optB88-vdW gives an Ag-on-Pt substitution (Ag_{Pt}) in PtPd4InGe (#123) (1 in 4) a near-Fermi-level density of states (DOS, window half-width ≈ 0.4 eV) of 0.335 states/eV per atom.

r2SCAN gives CaAg12 (#139) a mean atomic volume of 19.0 A^3/atom.

r2SCAN gives K7SrLu2B15O30 (R32) a principal EFG component V_zz at the Sr site of -13.1 ×10²¹ V/m², a η of the EFG at Sr of 0.00, an absolute value of the nuclear quadrupole coupling constant of strontium of 96.6 MHz, a maximum strontium nuclear quadrupole resonance (NQR) frequency of 16.1 MHz, a principal EFG component V_zz at the Lu site of -7.20 ×10²¹ V/m² and a η of the EFG at Lu of 0.00.

r2SCAN gives Y2ThNi2 (#12) a net magnetic moment μ of 0.13 Bohr magnetons per atom.